r2SCAN meta-GGA gives BaIr2GeSi (space group P4/nmm, tetragonal) a net moment per formula unit of 0.00 μB.

r2SCAN+rVV10 gives Cu3ZnTe4 (space group P3m1) a net moment per formula unit of 0.00 μB.

r2SCAN meta-GGA predicts that ScPt2Zn (space group Fm-3m, cubic) has a total magnetic moment per formula unit of 0.00 μB.

r2SCAN+U gives cobalt blue (CoAl2O4) a net magnetic moment of 0.00 μB/formula unit.